Calculated properties

crystal & space group & system & theory & remark & result \\
\hline
Ba3MnBi2O9 & P-3m1 & - & HSEsol & - & D(E) averaged from about 0.4 eV below to about 0.4 eV above E$_F$ 0.071 states/eV per atom; spin polarization near the Fermi level 10.69 %; maximum atom-resolved spin moment 3.060 μ_B \\
TaW3SSe7 & Cm & neutral Se vacancy (site 2 of 7), 24-atom cell & vdW-DF-cx & doubtful: the cells may differ in a second way, such as a distortion that only some of them made, so their differences needn't come from the stated change & D(E) averaged from about 0.4 eV below to about 0.4 eV above E$_F$ 0.161 states/eV per atom \\
BaZnIn & P6$_3$/mmc, hexagonal & - & GGA-PBEsol & - & D(E) averaged from about 0.4 eV below to about 0.4 eV above E$_F$ 0.592 states/eV per atom; energy difference ΔE with respect to the C2/m phase 27.84 meV per atom \\
SrTiVO$_5$ & C2/c, monoclinic & neutral Vac$_\text{O}$ center (site 3 of 3), 32-atom supercell & GGA-PBEsol & - & D(E) averaged from about 0.4 eV below to about 0.4 eV above E$_F$ 0.396 states/eV per atom; spin polarization near the Fermi level 62.09 %; total spin moment m$_s$ of the cell 5.998 μ_B \\
Ta$_2$Mo$_2$Si$_2$BC$_5$ & Cm, monoclinic & short dopant–dopant distance & HSE12s & - & D(E) averaged from about 0.4 eV below to about 0.4 eV above E$_F$ 0.369 states/eV per atom \\
Nb$_2$WSe$_2$Te$_4$ & P3m1, trigonal & neutral W$_\text{Te}$ center (site 4 of 4), 36-atom supercell & HSE & - & D(E) averaged from about 0.4 eV below to about 0.4 eV above E$_F$ 0.370 states/eV per atom \\
Ti2Pt3Zn2 & R-3m & - & r2SCAN+rVV10+SOC & - & D(E) averaged from about 0.4 eV below to about 0.4 eV above E$_F$ 0.504 states/eV per atom \\
Ni$_3$Cu$_2$Al & P$\bar{3}$m1, trigonal & - & LDA & - & D(E) averaged from about 0.4 eV below to about 0.4 eV above E$_F$ 0.928 states/eV per atom \\
Nb$_4$VCrC$_2$N$_4$ & Cm, monoclinic & biaxially strained by +3% in the (100) plane & r2SCAN-L & - & D(E) averaged from about 0.4 eV below to about 0.4 eV above E$_F$ 0.419 states/eV per atom \\
Ca$_2$CuAu & Cmmm, orthorhombic & - & GGA-PBEsol & - & D(E) averaged from about 0.4 eV below to about 0.4 eV above E$_F$ 0.633 states/eV per atom; Hill shear modulus 23.40 GPa; polycrystalline Young's modulus (Hill) 60.63 GPa; ν$_H$ 0.295; aggregate compressional wave velocity V$_P$ 3.546 km/s; polycrystalline transverse sound velocity 1.911 km/s \\
EuCd & Pnma, orthorhombic & - & GGA-PBEsol & - & D(E) averaged from about 0.4 eV below to about 0.4 eV above E$_F$ 3.074 states/eV per atom; spin polarization near the Fermi level 75.61 %; Hill shear modulus 8.00 GPa; polycrystalline Young's modulus (Hill) 21.97 GPa; maximum atom-resolved spin moment 6.933 μ_B; ν$_H$ 0.373 \\
ZrSnS$_3$Se & Cm, monoclinic & Br$_\text{S}$ center (site 4 of 6), 8.33% Br doping & r²SCAN & - & D(E) averaged from about 0.4 eV below to about 0.4 eV above E$_F$ 0.127 states/eV per atom \\
ordered Co$_3$Al$_{0.5}$Ga$_{0.5}$ & P4/mmm, tetragonal & 1:1 superlattice & PBEsol+SOC & - & D(E) averaged from about 0.4 eV below to about 0.4 eV above E$_F$ 1.316 states/eV per atom; maximum atom-resolved spin moment 1.569 μ_B; largest absolute orbital contribution to an atom's magnetic moment 0.076 μ_B \\
TiNbAl$_2$ & P4/mmm, tetragonal & - & HSE & - & D(E) averaged from about 0.4 eV below to about 0.4 eV above E$_F$ 0.476 states/eV per atom \\
Hf6PtAl2 & P-62m & Cd substituting for Al, 1 in 6 & r²SCAN & - & D(E) averaged from about 0.4 eV below to about 0.4 eV above E$_F$ 0.843 states/eV per atom \\
SmRu$_3$B$_2$ & P6/mmm, hexagonal & - & HSE03 & - & D(E) averaged from about 0.4 eV below to about 0.4 eV above E$_F$ 0.523 states/eV per atom; spin polarization near the Fermi level 28.67 %; maximum atom-resolved spin moment 5.192 μ_B \\
Co$_6$PtPd & Cm, monoclinic & - & r²SCAN & - & D(E) averaged from about 0.4 eV below to about 0.4 eV above E$_F$ 0.821 states/eV per atom; spin polarization near the Fermi level -70.55 %; maximum atom-resolved spin moment 2.091 μ_B \\
Ga$_3$PAs$_2$ & C2/c, monoclinic & - & GGA-PBEsol & - & D(E) averaged from about 0.4 eV below to about 0.4 eV above E$_F$ 0.468 states/eV per atom; energy measured from that of the C2/m ordering with an unlike-pair fraction of 56% -1.345 meV per atom \\
ordered Sn$_{0.6}$Ge$_{0.4}$ & Cm, monoclinic & Si$_\text{Ge}$ center (next to 4 Ge and 4 Sn), 25% Si doping & r²SCAN & - & D(E) averaged from about 0.4 eV below to about 0.4 eV above E$_F$ 0.410 states/eV per atom \\
Ta$_2$NbCN$_2$ & P3m1, trigonal & P$_\text{N}$ center (next to 6 Ta), substituted fraction x = 1/8 & r²SCAN & - & D(E) averaged from about 0.4 eV below to about 0.4 eV above E$_F$ 0.413 states/eV per atom \\
YbNi$_2$Sn & Pm$\bar{3}$m, cubic & - & r²SCAN & doubtful: the average over energy may be far from the value at the Fermi level itself, and can even change the other way & D(E) averaged from about 0.4 eV below to about 0.4 eV above E$_F$ 3.543 states/eV per atom \\
Cs$_4$Mg$_2$Pb$_2$As$_3$P & Fmm2, orthorhombic & - & HSE & - & D(E) averaged from about 0.4 eV below to about 0.4 eV above E$_F$ 0.179 states/eV per atom \\
NiPdAuZn3 & I4/mmm & -0.75% biaxial strain in the (110) plane & HSE & - & D(E) averaged from about 0.4 eV below to about 0.4 eV above E$_F$ 0.240 states/eV per atom; strain-induced change in total energy 0.990 meV per atom; average in-plane stress (tensile positive) -1.259 GPa \\
C12H8Br2AgN4 & P-1 & on the lattice of C12H8Br2CuN4 & LDA & doubtful: a missing or small moment may come from starting with too little spin, or none & D(E) averaged from about 0.4 eV below to about 0.4 eV above E$_F$ 0.104 states/eV per atom \\